DFT results

With DFT (r2SCAN), we obtain for EuAl2(111) surface (space group Fd-3m) (top layer Al, then Eu and, on the other side, top layer Eu, then 3 Al) an average surface formation energy of 1.12 J/m^2 and a mean tensile surface stress τ (in-plane average) of 1.2 N/m.

Calculations on La2Zn6Ge3(0001) surface (space group P-62m) (top layer Zn3Ge3, then La2Zn3 and, on the other side, top layer La2Zn3, then Zn3Ge3) with DFT (r2SCAN) yield an average surface formation energy of 1.24 J/m^2 and a mean tensile surface stress τ (in-plane average) of 1.6 N/m.

Calculations on HfAu4Zn(001) surface (space group C2/m) (top layer Zn, then Au and, on the other side, top layer Au, then Au and Hf) with DFT (r2SCAN) yield an average surface formation energy of 1.12 J/m^2 and a mean tensile surface stress τ (in-plane average) of 0.7 N/m.

With DFT (r2SCAN), we obtain for ZnBe3O4(103) surface (space group I-42m) (top layer a half layer of O, then Zn and, on the other side, top layer a half layer of O, then Be) an average surface formation energy of 1.79 J/m^2, a filled surface-state position with respect to the VB maximum of 0.69 eV, an unoccupied surface-state position below the conduction band edge of 1.10 eV and a mean tensile surface stress τ (in-plane average) of 1.4 N/m.

Calculations on Sc4CON2(101) surface (space group I4/mmm) (top layer ScO, then ScN and, on the other side, top layer ScN, then ScC) with DFT (r2SCAN) yield an average surface formation energy of 2.03 J/m^2 and a mean tensile surface stress τ (in-plane average) of 0.4 N/m.

With DFT (r2SCAN), we obtain for ZrNi4Zn(111) surface (space group F-43m) (top layer Zn, then Ni and, on the other side, top layer 3 Ni, then Zr) an average surface formation energy of 2.14 J/m^2 and a mean tensile surface stress τ (in-plane average) of 1.3 N/m.

Calculations on L12-ordered Fe3Pt(100) surface (top layer FePt, then 2 Fe and, on the other side, top layer 2 Fe, then FePt) with DFT (r2SCAN) yield an average surface formation energy of 2.33 J/m^2 and a mean tensile surface stress τ (in-plane average) of 3.2 N/m.

Calculations on Hg3SeS2(001) surface (space group Cmc2_1) (top layer a half layer of Hg, then SeS2 and, on the other side, top layer a half layer of Hg, then Hg) with r²SCAN+rVV10 yield an average surface formation energy of 0.48 J/m^2 and a mean tensile surface stress τ (in-plane average) of 0.1 N/m.

Calculations on Y2Fe17C3(11-20) surface (space group R-3m) (top layer 2 Fe, then Fe and, on the other side, top layer Y2Fe5C, then 2 Fe) with DFT (r2SCAN) yield an average surface formation energy of 2.17 J/m^2 and a mean tensile surface stress τ (in-plane average) of 1.1 N/m.

Calculations on Hg3CdTe4(210) surface (space group P-43m) (top layer a half layer of Te, then 2 Hg and, on the other side, top layer a half layer of Te, then HgCd) with r²SCAN+rVV10 yield an average surface formation energy of 0.39 J/m^2 and a mean tensile surface stress τ (in-plane average) of 0.2 N/m.

With r²SCAN+rVV10, we obtain for Sr3SnS4(101) surface (space group I4/mmm) (top layer a half layer of SnS, then SrS) an average surface formation energy of 0.61 J/m^2 and a mean tensile surface stress τ (in-plane average) of -0.1 N/m.

With DFT (r2SCAN), we obtain for the (101) surface of LaRhAs (space group I41md) (ending in La over Rh and, on the other side, ending in La over As) an average surface formation energy of 1.23 J/m^2 and a mean tensile surface stress τ (in-plane average) of 1.0 N/m.

Calculations on Ba2SrRuO6(001) surface (space group I4/m) (top layer SrRuO4, then O and, on the other side, top layer O, then 2 Ba) with DFT (r2SCAN) yield an average surface formation energy of 0.88 J/m^2 and a mean tensile surface stress τ (in-plane average) of 0.6 N/m.

With DFT (r2SCAN), we obtain for CePdTl(10-11) surface (space group P-62m) (top layer Tl, then Ce and, on the other side, top layer Ce, then Tl) an average surface formation energy of 1.03 J/m^2 and a mean tensile surface stress τ (in-plane average) of 0.9 N/m.

Calculations on Ta4AlGeC2(10-10) surface (space group P-6m2) (top layer Al (out of Ta2Al), then 2 Ta (out of Ta2Ge) and 2 C and, on the other side, top layer Ge (out of Ta2Ge), then 2 Ta (out of Ta2Al) and 2 C) with DFT (r2SCAN) yield an average surface formation energy of 2.07 J/m^2 and a mean tensile surface stress τ (in-plane average) of 2.5 N/m.

Calculations on FePt2Cu(100) surface (space group P4/mmm) (top layer PtCu, then FePt and, on the other side, top layer FePt, then PtCu) with DFT (r2SCAN) yield an average surface formation energy of 2.15 J/m^2 and a mean tensile surface stress τ (in-plane average) of 2.5 N/m.